Formula, Symmetry, Functional, "Cell volume V (hexagonal axes, 18 atoms) [Å³]"
rhombohedral ZnScO, R-3m, r2SCAN meta-GGA, 270.9